Formula & Symmetry & Method & States at the Fermi level [per eV per atom] \\
\hline
AlB2-type BaGa2 & P6/mmm & DFT-r2SCAN & 0.61 \\
Ba2Mg12Pt7 & P-6 & DFT-r2SCAN & 0.32 \\
ordered Mg0.8Zn0.2Pd3 & P4/mmm, No. 123 & DFT-r2SCAN & 0.93 \\
Ba2AgSb & Amm2, No. 38 & r²SCAN+rVV10 & 0.073 \\
BaCuMgSe3 & Cmcm, No. 63 & DFT-r2SCAN & 0.66 \\
Y3Ni2Ga2 & Pbcm, No. 57 & DFT-r2SCAN & 0.76 \\
HfTi2AuN & P4/mmm & DFT-r2SCAN & 0.45 \\
Gd2B3C2 & Cmmm, No. 65 & DFT-r2SCAN & 0.23 \\
NbPdGa & P63/mmc, No. 194 & DFT-r2SCAN & 0.59 \\
SrRhCd2 & Cmcm & DFT-r2SCAN & 0.47 \\